SrYNI2 (C2/m); r²SCAN+rVV10; total magnetic moment per formula unit: 0.00 μB
Ta3Co7FeAl (P3m1); DFT-HSE06 (remark: another spin order may be lower); total magnetic moment per formula unit: 16.19 μB
CsF3 (I4/mcm); DFT-r2SCAN; total magnetic moment per formula unit: 0.00 μB
LiSr2Ge3 (Fmmm); DFT-r2SCAN; total magnetic moment per formula unit: 0.00 μB
CsNa2Fe2F7 (I4/mmm); DFT-r2SCAN; total magnetic moment per formula unit: 0.00 μB
HfW2B3 (Cmcm); DFT-r2SCAN; total magnetic moment per formula unit: 0.00 μB
Y3Fe4Ga4 (I-43m); DFT-PBEsol (remark: another spin order may be lower); total magnetic moment per formula unit: 3.85 μB
Ni3In2Ga (P6/mmm); r²SCAN+rVV10; total magnetic moment per formula unit: 0.00 μB
MgInO2 (Pmmn); DFT-r2SCAN; total magnetic moment per formula unit: 0.00 μB
AgTa2F12 (P-1); r²SCAN+D4 (remark: the magnetic order is undecided); total magnetic moment per formula unit: 1.00 μB
FeMg6Ge2 (P-62m); SCAN (remark: doubtful: the run may have ended in a false, metastable or unconverged electronic or spin state; another spin order may be lower); total magnetic moment per formula unit: 1.90 μB
SbS (C2/m); optB86b-vdW; total magnetic moment per formula unit: 0.00 μB
W2CrN3 (P-6m2); DFT-PBEsol (remark: not the ground state); total magnetic moment per formula unit: 1.71 μB
K2Be3S4 (P-4m2); DFT-r2SCAN; total magnetic moment per formula unit: 0.00 μB
VTi2NbO8 (Cmm2); DFT-r2SCAN (remark: another spin order may be lower); total magnetic moment per formula unit: 2.00 μB
HfZrFe2 (P4/mmm); DFT-r2SCAN; total magnetic moment per formula unit: 0.00 μB
K2SnSb2 (Ibam); r²SCAN+rVV10; total magnetic moment per formula unit: 0.00 μB
MgCo2F6 (P-31m); DFT-HSE06 (remark: another spin order may be lower); total magnetic moment per formula unit: 6.00 μB
Be(BF4)F (P63mc); DFT-r2SCAN; total magnetic moment per formula unit: 0.00 μB
Ra2LaRuO6 (Fm-3m); DFT-PBEsol (remark: not the ground state); total magnetic moment per formula unit: 2.97 μB
beta-YSF; r²SCAN+rVV10; total magnetic moment per formula unit: 0.00 μB
Li3Lu3SnGe2 (P-62m); DFT-r2SCAN; total magnetic moment per formula unit: 0.00 μB
MnTa4C2S4 (P2/m); DFT-r2SCAN; total magnetic moment per formula unit: 0.00 μB
PuOI (P4/nmm); OFR2 (remark: other calculations of this phase find no net moment); total magnetic moment per formula unit: 5.00 μB
LaTiO3 (R-3c); DFT-r2SCAN; total magnetic moment per formula unit: 1.0 μB
ScGa2Ge (P4/mmm); DFT-r2SCAN; total magnetic moment per formula unit: 0.00 μB
HoMgCu2Zn2 (Imm2); DFT-PBEsol (remark: 4f moments left out); total magnetic moment per formula unit: 0.00 μB
AgCoMnCl6 (P-31c); r²SCAN+U; total magnetic moment per formula unit: 7.00 μB
NaCl-type SrSe; DFT-r2SCAN; total magnetic moment per formula unit: 0.00 μB
Ti9SnSi2C6 (R3m); DFT-r2SCAN; total magnetic moment per formula unit: 0.00 μB
YFe4P2 (P42/mnm); DFT-r2SCAN; total magnetic moment per formula unit: 10.30 μB
Ra4Sr2Al9 (R-3m); DFT-r2SCAN; total magnetic moment per formula unit: 0.00 μB